Computed values

- interface between Ni (111) and delafossite-type CuAlO2 (01−12): r²SCAN+rVV10 interface spacing 2.00 Å